DFT results

Bi5Ga3Cl12 (10-14) in R-3c, top layer Cl, then Ga, Cl, Cl, BiCl, Cl, Cl and Bi; r2SCAN+rVV10; surface relaxation Δz of the outer Cl atoms (relative to the slab center, outward positive) -0.06 Å
Ba2Si5N8 in Pmn2_1; DFT-r2SCAN; shear elastic modulus 109 GPa; Young's modulus 270 GPa
YPtSn3 in Cmmm; DFT-r2SCAN; D(E_F) 0.26 per eV per atom
CoMn5O12 in C2/m; r2SCAN+U+rVV10; square root of the a-axis mean-square displacement of O at 298 K 0.068 Å; b-axis RMS displacement of O at 298 K 0.068 Å; r.m.s. amplitude of thermal vibration of O along the c-axis at T = 298 K 0.087 Å
TlSc3N2 in P6_3/mmc; DFT-r2SCAN; shear elastic modulus 90 GPa; Young's modulus 219 GPa
orthorhombic Ni3B(010)/layered LiNbO2(0001) junction; r2SCAN+rVV10; shortest interatomic distance across the interface 2.01 Å; interface dipole 3.03 eV
Hf2Co3Ni4 in C2/m; SevenNet-l3i5 (machine-learned potential); lowest zone-center optical phonon frequency (negative if imaginary) 81.11 cm-1
SrLa2MgRh in P4/mmm; DFT-r2SCAN; perceptual lightness L* 79; redness (a*) -4; b* 8; chroma (C*_ab) 9
cubic LaTe(100)/hexagonal Nd(0001) junction; r2SCAN+rVV10; W_sep 1.36 J/m²; shortest interatomic distance across the interface 3.33 Å; work function of LaTe minus that of Nd -0.61 eV
ZrTiInN in P-3m1; DFT-r2SCAN; compression modulus 143 GPa
hafnium triiodide (HfI3) in P6_3/mcm; PBEsol + spin-orbit coupling; superconducting energy gap 0.035 meV; London length λ_L 100 nm; SC coherence length (ξ) 1600 nm; γ (with electron-phonon mass enhancement) 7.2 mJ/(K² mol of formula units); spin-summed density of states at the Fermi energy 0.53 per eV per atom; intraband plasma frequency Ω_p 2.3 eV
Gd6OsO12 in R-3; DFT-r2SCAN; per-atom electron population of the occupied O(2p) states 4.9; oxygen 2p band centre (filled states only, valence band top at zero) -2.87 eV